Computed values

## TaAl5 (R-3c)
DFT (PBE) results
volume of the unit cell (hexagonal axes): 588.2 Å³
number of formula units Z: 6
volume per atom: 16.34 Å³

## Ni₃FeMn₄ (Fmm2)
DFT (PBEsol) results
remark: doubtful
cell volume: 328.3 Å³
number of formula units Z: 4

## ScSrPO (Pmc2₁)
HSE06 hybrid DFT results
unit cell volume (Z = 2): 190.0 Å³

## B2 YIr (Pm-3m)
WC results
unit cell volume: 38.92 Å³
number of formula units Z: 1

## InZn₃YO₆ (R3m)
DFT (PBEsol) results
cell volume V (hexagonal axes, Z = 3): 435.2 Å³
volume per atom: 13.19 Å³

## HgCd₃S₄ (Amm2)
TM results
volume of the unit cell: 425.7 Å³
number of formula units Z: 2

## C3H4N4 (P-1)
r2SCAN+rVV10 results
cell volume: 198.9 Å³
number of atoms in the cell: 22

## CsNa2P (R3m)
r2SCAN meta-GGA results
cell volume V (hexagonal axes): 419.1 Å³
number of atoms in the cell: 12
volume per atom: 34.93 Å³

## Mn5Fe7Co2Ge2 (Pm)
MACE-MPA-0 (machine-learned potential) results
unit-cell volume (Z = 1): 189.5 Å³

## Ag2As2S3Te2Se (Cm)
DFT (PBE) results
unit-cell volume (20 atoms): 517.5 Å³

## Sc2CoNi3 (R-3m)
r2SCAN meta-GGA results
unit cell volume (hexagonal axes, 18 atoms): 242.8 Å³
volume per atom: 13.49 Å³

## B₃AsSe₂ (P-3m1)
r2SCAN+rVV10 results
volume of the conventional unit cell: 185.3 Å³
number of formula units Z: 2

## AlPO₄ (I-4)
PET-OMat-S (machine-learned potential) results
unit cell volume (Z = 2): 193.1 Å³

## NaSiTe2 (P-421c)
r2SCAN+rVV10 results
volume of the conventional unit cell (32 atoms): 1061 Å³

## Cu₄Si₂TeSe₅ (P1)
r2SCAN meta-GGA results
cell volume: 258.2 Å³
number of formula units Z: 1
volume per atom: 21.51 Å³

## Pt₂CaB (P6₂22)
DFT (PBE) results
unit cell volume: 198.6 Å³
number of atoms in the cell: 12